First-principles data

Task: estimate the r²SCAN+U result for SrCa$_7$Mn$_5$Ti$_3$O$_{22}$ (space group P1).
Answer: depth of the opposite-spin VBM below the overall VBM 0.26 eV and E$_{CBM}$(opposite spin) − E$_{CBM}$ 1.06 eV

Task: estimate the r²SCAN+U result for Fe$_{10}$OF$_{19}$ (space group Amm2).
Answer: depth of the opposite-spin VBM below the overall VBM 0.32 eV and E$_{CBM}$(opposite spin) − E$_{CBM}$ 1.49 eV

Task: estimate the r²SCAN+U result for NaYbCu$_2$F$_8$ (space group I422).
Answer: depth of the opposite-spin VBM below the overall VBM 0.76 eV and E$_{CBM}$(opposite spin) − E$_{CBM}$ 1.61 eV

Q: What does r²SCAN+U give for Ba$_3$NpF$_{10}$ (space group Cmcm)?
A: The depth of the opposite-spin VBM below the overall VBM is 2.09 eV and the E$_{CBM}$(opposite spin) − E$_{CBM}$ is 0.84 eV.

Q: What does r²SCAN give for Na$_3$Ca$_2$TcO$_6$ (space group C2/m)?
A: The depth of the opposite-spin VBM below the overall VBM is 1.62 eV and the E$_{CBM}$(opposite spin) − E$_{CBM}$ is 0.77 eV.

Q: What does r²SCAN+U give for Sr(VO)$_2$(PO$_4$)$_2$ (space group Fdd2)?
A: The depth of the opposite-spin VBM below the overall VBM is 1.39 eV and the E$_{CBM}$(opposite spin) − E$_{CBM}$ is 0.83 eV.

Q: What does r²SCAN+U+rVV10 give for Cs2CuMnBr6 (space group P4/nmm)?
A: The depth of the opposite-spin VBM below the overall VBM is 0.47 eV and the E$_{CBM}$(opposite spin) − E$_{CBM}$ is 2.58 eV.

Task: estimate the r²SCAN result for La$_2$CrVS$_6$ (space group P2$_1$/c).
Answer: depth of the opposite-spin VBM below the overall VBM 0.44 eV and E$_{CBM}$(opposite spin) − E$_{CBM}$ 0.64 eV

Task: estimate the r²SCAN result for huntite-type GdAl$_3$(BO$_3$)$_4$.
Answer: depth of the opposite-spin VBM below the overall VBM 0.01 eV and E$_{CBM}$(opposite spin) − E$_{CBM}$ 1.46 eV

Q: What does r²SCAN+U give for AlVO$_3$ (space group Pnma)?
A: The depth of the opposite-spin VBM below the overall VBM is 1.62 eV and the E$_{CBM}$(opposite spin) − E$_{CBM}$ is 1.18 eV.

Task: estimate the r²SCAN+U+rVV10 result for NaCrGe2Cl8 (space group P-1).
Answer: depth of the opposite-spin VBM below the overall VBM 0.01 eV and E$_{CBM}$(opposite spin) − E$_{CBM}$ 1.12 eV

Q: What does r²SCAN+U give for Cs$_3$Mn$_4$P$_{12}$O$_{36}$ (space group Cm)?
A: The depth of the opposite-spin VBM below the overall VBM is 0.14 eV and the E$_{CBM}$(opposite spin) − E$_{CBM}$ is 2.46 eV.

Task: estimate the r²SCAN result for AmPO$_4$ monazite.
Answer: depth of the opposite-spin VBM below the overall VBM 1.89 eV and E$_{CBM}$(opposite spin) − E$_{CBM}$ 2.59 eV

Q: What does r²SCAN+rVV10 give for K$_3$Y$_2$PuS$_6$ (space group C2/m)?
A: The depth of the opposite-spin VBM below the overall VBM is 1.49 eV and the E$_{CBM}$(opposite spin) − E$_{CBM}$ is 0.47 eV.

Q: What does r²SCAN+U give for CaMn$_2$(P$_2$O$_7$)$_2$ (space group P1)?
A: The depth of the opposite-spin VBM below the overall VBM is 0.40 eV and the E$_{CBM}$(opposite spin) − E$_{CBM}$ is 2.01 eV.

Q: What does r²SCAN+rVV10 give for CsAgNpSe$_3$ (space group Cmcm)?
A: The depth of the opposite-spin VBM below the overall VBM is 0.16 eV and the E$_{CBM}$(opposite spin) − E$_{CBM}$ is 0.93 eV.

Task: estimate the r²SCAN+U+rVV10 result for KCoVCl6 (space group C2).
Answer: depth of the opposite-spin VBM below the overall VBM 0.54 eV and E$_{CBM}$(opposite spin) − E$_{CBM}$ 1.22 eV

Q: What does r²SCAN+rVV10 give for Tl$_4$Ce$_3$YS$_8$ (space group R-3m)?
A: The depth of the opposite-spin VBM below the overall VBM is 1.04 eV and the E$_{CBM}$(opposite spin) − E$_{CBM}$ is 0.26 eV.

Task: estimate the r²SCAN+U+rVV10 result for RbCo$_2$PdBr$_8$ (space group P-1).
Answer: depth of the opposite-spin VBM below the overall VBM 0.37 eV and E$_{CBM}$(opposite spin) − E$_{CBM}$ 0.23 eV

Q: What does r²SCAN+U give for V$_3$O$_5$ (space group P-1)?
A: The depth of the opposite-spin VBM below the overall VBM is 2.46 eV and the E$_{CBM}$(opposite spin) − E$_{CBM}$ is 0.90 eV.

Q: What does r²SCAN+U give for BaNpMoO$_6$ (space group C2)?
A: The depth of the opposite-spin VBM below the overall VBM is 1.76 eV and the E$_{CBM}$(opposite spin) − E$_{CBM}$ is 0.37 eV.

Task: estimate the r²SCAN result for YbRhF$_6$ (space group Fm-3m).
Answer: depth of the opposite-spin VBM below the overall VBM 0.04 eV and E$_{CBM}$(opposite spin) − E$_{CBM}$ 2.22 eV

Task: estimate the r²SCAN+rVV10 result for C$_{22}$H$_{18}$CuLu$_2$N$_2$O$_{18}$ (space group P-1).
Answer: depth of the opposite-spin VBM below the overall VBM 0.34 eV and E$_{CBM}$(opposite spin) − E$_{CBM}$ 0.55 eV

Q: What does r²SCAN+U give for Na$_3$Cr$_2$MoO$_6$ (space group C2/m)?
A: The depth of the opposite-spin VBM below the overall VBM is 0.42 eV and the E$_{CBM}$(opposite spin) − E$_{CBM}$ is 0.85 eV.

Q: What does r²SCAN+U give for NaLa$_2$NpO$_6$ (space group P2$_1$/c)?
A: The depth of the opposite-spin VBM below the overall VBM is 1.47 eV and the E$_{CBM}$(opposite spin) − E$_{CBM}$ is 0.52 eV.

Task: estimate the r²SCAN+U result for EuMn(CO$_3$)$_2$ (space group R-3).
Answer: depth of the opposite-spin VBM below the overall VBM 3.32 eV and E$_{CBM}$(opposite spin) − E$_{CBM}$ 0.03 eV

Q: What does r²SCAN+U give for GdCrF$_6$ (space group R-3)?
A: The depth of the opposite-spin VBM below the overall VBM is 1.88 eV and the E$_{CBM}$(opposite spin) − E$_{CBM}$ is 0.84 eV.

Q: What does r²SCAN give for MgCdCr4Se8 (space group F-43m)?
A: The depth of the opposite-spin VBM below the overall VBM is 0.10 eV and the E$_{CBM}$(opposite spin) − E$_{CBM}$ is 0.34 eV.

Task: estimate the r²SCAN result for Ba$_8$Ni$_6$N$_7$ (space group C2/c).
Answer: depth of the opposite-spin VBM below the overall VBM 0.04 eV and E$_{CBM}$(opposite spin) − E$_{CBM}$ 0.14 eV

Task: estimate the r²SCAN+U result for MgCr$_2$O$_6$ (space group Amm2).
Answer: depth of the opposite-spin VBM below the overall VBM 0.37 eV and E$_{CBM}$(opposite spin) − E$_{CBM}$ 0.57 eV

Task: estimate the r²SCAN+rVV10 result for C4H14CuK2N6O8 (space group P21/c).
Answer: depth of the opposite-spin VBM below the overall VBM 0.82 eV and E$_{CBM}$(opposite spin) − E$_{CBM}$ 1.64 eV

Q: What does r²SCAN+U+rVV10 give for TlHgVCl$_4$ (space group P2$_1$/m)?
A: The depth of the opposite-spin VBM below the overall VBM is 0.26 eV and the E$_{CBM}$(opposite spin) − E$_{CBM}$ is 0.78 eV.